[DFT (r2SCAN)] VNi2Ir (space group I-4m2): CIELAB lightness L* = 86, redness (a*) = -2, color parameter b* = -4, colour coordinate C* (CIELAB) = 5
[DFT (r2SCAN)] Ca3La2Sn4 (space group P21/c): La 5d electron count per atom (filled states) = 2.0, mean energy of the filled lanthanum 5d states measured from the valence band edge = -1.82 eV, La 4f electron count per atom (filled states) = 0.1, mean energy of the filled lanthanum 4f states measured from the valence band edge = -1.08 eV, Sn 5s electron count per atom (filled states) = 1.5, mean energy of the filled tin 5s states measured from the valence band edge = -7.06 eV
[hybrid DFT (HSE06)] trigonal LiSnVCl6 (space group No. 163): calculated band gap E_g = 2.14 eV
[hybrid DFT (HSE06)] orthorhombic OsBr4(0 1 1) surface (space group No. 61), terminated by Br (out of OsBr3) over Br (out of OsBr3), OsBr2 (out of OsBr3), Br, OsBr2 (out of OsBr3) and Br, from the bulk band edges: surface ionisation energy = 6.53 eV
[r2SCAN+rVV10] tetragonal Be(NO3)2 (space group No. 122): magnetization M = 0.00 Bohr magnetons per atom
[r2SCAN+rVV10] cubic Ca8N5 (space group No. 216): heat of formation = -0.94 eV/atom
[PBEsol with spin–orbit coupling] HfTi2N (space group Cmmm): plasma frequency = 3.5 eV, r.m.s. band velocity at the Fermi level = 0.43 ×10⁶ m/s, logarithmic moment ω_ln of the Eliashberg function = 27 meV, root-mean-square phonon energy ħω_2 weighted by electron–phonon coupling = 37 meV, λ⟨ω²⟩ = 280 meV², energy below which phonons contribute 50% of the EPC constant λ = 29 meV
[r2SCAN+rVV10] Sb2S3(100) covered by TiRu(111): closest atomic contact across the interface = 2.30 angstrom, dipole-induced potential shift at the interface = -0.713 eV
[DFT-PBEsol] tetragonal Mn3Al5 (space group No. 139): current-weighted electron mean free path at 300 K = 13 nm, net majority-spin polarisation of the electric current = 20 %
[DFT (r2SCAN)] monoclinic KBiO2(1 1 -1) surface (space group No. 15), terminated by K over O: half the trace of the surface stress tensor (tensile positive) = 0.2 N/m
[hybrid DFT (HSE06)] monoclinic In2GaAs2Sb (space group No. 8): calculated band gap E_g = 0.16 eV
[HSE06 with spin–orbit coupling] monoclinic SrGaSbO5 (space group No. 15), electrons as charge carriers: peak thermoelectric power factor per relaxation time at 300 K = 2.4 ×10¹⁰ W/(m K² s), peak thermoelectric power factor per relaxation time at 600 K = 6.7 ×10¹⁰ W/(m K² s), peak thermoelectric power factor per relaxation time at 900 K = 12 ×10¹⁰ W/(m K² s)
[r2SCAN+U] orthorhombic SrCdMn2F8 (space group No. 65): electric field gradient (EFG) V_zz at manganese nuclei = 4.36 ×10²¹ V/m², manganese electric field gradient (EFG) asymmetry parameter = 0.37, modulus of the manganese nuclear quadrupole coupling e²Qq/h = 34.8 MHz, highest ν_NQR(Mn) = 10.2 MHz
[DFT-PBEsol] β-Ge3N4: V/N = 12.4 Å^3/atom
[r2SCAN+rVV10] a-Sb13Ge5Te76S6 (remark: a learned potential made the glass; its conductivities tend to be high): minimum thermal conductivity at 300 K (Cahill-Pohl model) = 0.24 W m-1 K-1, Cahill-Pohl minimum thermal conductivity at high temperature = 0.24 W m-1 K-1, longitudinal acoustic velocity = 2.23 km/s, S-wave velocity = 1.24 km/s
[DFT (r2SCAN)] orthorhombic Th3GeSi(1 1 0) surface (space group No. 65): surface energy σ = 1.36 J/m2